Task: estimate the PBEsol result for Co2 Cr3 N1 Si1 [Fd-3m].
Answer: formation enthalpy -0.48 eV atom⁻¹

Q: What does r2SCAN give for Sr2Ni3ZnGe4 [P-4m2]?
A: The V/N is 17.8 Å³/atom.